formula  space group  functional  result
Be2RbPH2  Cmcm, No. 63  r²SCAN  average net Bader charge per Rb atom 0.81 e; average net Bader charge per Be atom 1.63 e; average net Bader charge per P atom -2.32 e; average net Bader charge per H atom -0.87 e
ordered Cs0.5Rb1.5ThTe3  C2/m, No. 12  r2SCAN+rVV10  average net Bader charge per Cs atom 0.72 e; average net Bader charge per Rb atom 0.79 e; average net Bader charge per Th atom 2.06 e; average net Bader charge per Te atom -1.20 e